{"formula": "BaWN3", "sg": "P21/c", "xc": "r2SCAN meta-GGA", "magnetic moment per formula unit [μB]": 0.00}
{"formula": "AgSb₂Se₃Br", "sg": "C2/m", "xc": "r2SCAN+rVV10", "magnetic moment [μB/formula unit]": 0.00}
{"formula": "V16Se15Br", "sg": "Cm", "xc": "r2SCAN meta-GGA", "total magnetic moment [μB per formula unit]": 0.00}
{"formula": "LaPdBi", "sg": "F-43m", "xc": "r2SCANh", "magnetic moment [μB per formula unit]": 0.00}
{"formula": "Sr₂TiMnO₆", "sg": "P4/mmm", "xc": "HSE06 hybrid DFT", "remark": "not the ground state", "magnetic moment [μB per formula unit]": 3.0}
{"formula": "Rb₃OsS₄", "sg": "I4/mmm", "xc": "HSE06 hybrid DFT", "remark": "another spin order may be lower", "total magnetic moment per formula unit [μB]": 1.00}
{"formula": "TiCl₂", "sg": "Fm3̄m", "xc": "DFT-LDA", "remark": "another spin order may be lower", "total magnetic moment [μB/formula unit]": 2.00}
{"formula": "Rb2WO4", "sg": "Fd-3m", "xc": "DFT (PBE)", "total magnetic moment per formula unit [μB]": 0.00}